Calculated properties

Crystal & Space group & Case & Method & Remark & Result \\
\hline
ZrCu4ZnAl2 & R-3m & - & r²SCAN & - & orbital-resolved DOS at E$_F$ for Zr 4d (eV⁻¹ per Zr atom) 1.12; orbital-resolved DOS at E$_F$ for Cu 3d (eV⁻¹ per Cu atom) 0.11; orbital-resolved DOS at E$_F$ for Zn 3d (eV⁻¹ per Zn atom) 0.010; orbital-resolved DOS at E$_F$ for Al 3p (eV⁻¹ per Al atom) 0.40 \\
tetragonal MgAs$_4$ & P4$_1$2$_1$2, tetragonal & mobile holes (h⁺) & r2SCAN with spin–orbit coupling & The undoped crystal's own electrons and holes change the coefficient by 10 μV/K or more up to 10¹⁸ per cm³ at 900 K, and the second set's often at heavier doping and lower temperature too. Those values hang on the gap, and on giving electrons and holes the same relaxation time. r2SCAN usually makes a gap too narrow. HSE06 gives these bands a gap of 1.45 eV & 900 K Seebeck coefficient when doped to 1e+18 carriers per cubic centimeter 612 μV K⁻¹; 900 K Seebeck coefficient when doped to 1e+19 carriers per cubic centimeter 545 μV K⁻¹; 900 K Seebeck coefficient when doped to 1e+20 carriers per cubic centimeter 350 μV K⁻¹; 900 K Seebeck coefficient when doped to 1e+21 carriers per cubic centimeter 157 μV K⁻¹ \\
trigonal CsV(SO$_4$)$_2$ & P$\bar{3}$, trigonal & - & r2SCAN+U & - & average Bader charge of Cs 0.93 e; average Bader charge of V 2.09 e; average Bader charge of S 4.11 e; average Bader charge of O -1.40 e \\
tetragonal Hf$_3$Ti$_3$Ni$_4$Zn$_2$ & I4/mmm, tetragonal & - & GAM & - & density of states within about 0.4 eV of the Fermi energy 1.192 states/eV per atom \\